Computed values

BEEF-vdW predicts that the niobium chromium silicide Nb$_2$CrSi$_6$ in C222, #21 has a unit cell volume of 248.5 Å³ and a number of atoms in the cell of 18. PET-MAD-S 1.6 (machine-learned potential) predicts that rock-salt ScAs in Fm-3m has a cell volume of 165.0 Å³ and a number of atoms in the cell of 8. LDA predicts that Bi$_2$Sb$_4$O$_8$S in P$\bar{1}$, #2 has a volume of the conventional unit cell of 256.4 Å³ and a number of atoms in the cell of 15. MACE-MPA-0 (machine-learned potential) gives PtZn3 in P-6m2 a volume of the conventional unit cell of 59.75 Å³ and a number of atoms in the cell of 4. HSE06+D3 gives Mn$_2$Te$_2$Se in C2/m, #12 a volume of the conventional unit cell (20 atoms) of 464.8 Å³. r²SCAN gives intermetallic LaPt$_3$Zn$_2$ in P6/mmm, #191 a cell volume V of 107.8 Å³, a number of formula units Z of 1 and a volume per atom of 17.96 Å³. PBEsol gives the silver bismuth gallium selenide Ag$_2$BiGaSe$_4$ in I$\bar{4}$, #82 a cell volume V (Z = 2) of 439.1 Å³. PBEsol gives the titanium tantalum silicide TiTaSi$_4$ in F222, #22 a unit-cell volume of 337.6 Å³ and a number of atoms in the cell of 24. LDA gives the calcium aluminum nitride Ca$_2$AlN$_4$ in I4/mmm, #139 a cell volume of 167.2 Å³, a number of formula units Z of 2 and a volume per atom of 11.94 Å³. PBEsol gives Rb2HgO2 in Fmmm a conventional cell volume (Z = 4) of 481.9 Å³. SCAN gives the magnesium zirconium lead oxide Mg$_2$ZrPbO$_6$ in R3, #146 a conventional cell volume (hexagonal axes) of 351.4 Å³, a number of formula units Z of 3 and a volume per atom of 11.71 Å³. r²SCAN predicts that the strontium niobium oxide Sr$_2$Nb$_2$O$_7$ in Cmc2$_1$, #36 has a unit-cell volume (44 atoms) of 610.7 Å³. rVV10 gives InGaTe3 in Cmc21 a volume of the conventional unit cell of 669.5 Å³, a number of atoms in the cell of 20 and a volume per atom of 33.48 Å³. HSE06 gives Mg$_2$SnGeN$_4$ in Pmn2$_1$, #31 a unit cell volume of 202.7 Å³, a number of atoms in the cell of 16 and a volume per atom of 12.67 Å³. PBEsol gives WP2 in P63/mmc a unit cell volume (6 atoms) of 98.51 Å³. PBEsol gives Bi2Sb2SeSTe4 in Cm, monoclinic a volume of the unit cell (20 atoms) of 603.1 Å³.